Ag<sub>2</sub>SrTe<sub>2</sub> (I4/mmm) was studied in PBEsol, where its elastic stiffness constant C<sub>13</sub> equals 34.14 GPa, its elastic stiffness constant C<sub>33</sub> equals 95.76 GPa, its elastic stiffness constant C<sub>44</sub> equals 8.61 GPa, its polycrystalline Poisson's ratio ν (Hill average) equals 0.357, its longitudinal wave velocity of the polycrystalline aggregate equals 3.182 km/s and its polycrystalline transverse sound velocity equals 1.501 km/s.

cubic rubidium calcium fluoride was studied in HSE06, where its optical permittivity ε<sub>opt</sub> equals 2.02, its refractive index equals 1.42, its n<sub>max</sub> − n<sub>min</sub> equals 0.000, its R (below E<sub>g</sub>) equals 0.030 and its α<sub>e</sub> equals 5.34 Å³ per formula unit.

Within r2SCAN+rVV10, Sb<sub>2</sub>TeS<sub>2</sub> (R-3m) is found to have an average volume per atom of 27.0 Å^3/atom.

A silicon-for-aluminum substitution in Al<sub>6</sub>C<sub>3</sub>N<sub>2</sub> (R-3m) (6c site at fractional coordinates (0, 0, 0.19), growth optimized for forming this defect) was studied in r2SCAN with HSE06 band edges (remark: further charges may be stable; Its formation energy is below zero at every Fermi level, so either the crystal takes up this defect in bulk, or a competing phase that would limit it isn't listed), where its defect formation energy at the valence band maximum (q = +1) equals -1.32 eV.

Mg2SnBi (P1) was studied in r2SCAN+rVV10, where its partial DOS of Sn 5s states at E<sub>F</sub> per eV and Sn atom equals 0.013, its partial DOS of Sn 5p states at E<sub>F</sub> per eV and Sn atom equals 0.064, its partial DOS of Bi 6s states at E<sub>F</sub> per eV and Bi atom equals 0.005 and its partial DOS of Bi 6p states at E<sub>F</sub> per eV and Bi atom equals 0.077.

Within r2SCAN+U, Li2FeCl4 (Cmmm) is found to have a shortest Fe–Cl bond length of 2.45 Å and a shortest Li–Cl bond length of 2.54 Å.

Within r2SCAN, Cr<sub>11</sub>K<sub>3</sub>S<sub>18</sub> (C2/m) (at 300 kelvin) is found to have a median group velocity v<sub>g</sub> of the heat carriers in the most thermally resistive direction of 1.9 km/s and a median τ of heat-carrying phonons along the direction of lowest κ of 17 ps.

SnMg<sub>2</sub>GeP<sub>4</sub> (I-4) was studied in r2SCAN, where its elastic stiffness C16 equals 0.5 GPa.

Within HSE06, Ba4NbAs4 (P42/nmc) is found to have a calculated single-spin-channel band gap of 1.58 eV.

Sc<sub>2</sub>Y<sub>3</sub>Sb<sub>3</sub> (P6<sub>3</sub>/mcm) was studied in r2SCAN+rVV10, where its saturation magnetisation μ_0M_s equals 0.089 T and its spin polarisation P(E<sub>F</sub>) equals -1 %.

Within PBEsol, Fe<sub>17</sub>La<sub>2</sub> (R-3m) (under biaxial strain of -2% in the (0001) plane) is found to have an average volume per atom of 12.7 Å^3/atom.

Rh<sub>2</sub>GeAs (Pmc2<sub>1</sub>) was studied in r2SCAN, where its bulk modulus K equals 178 GPa.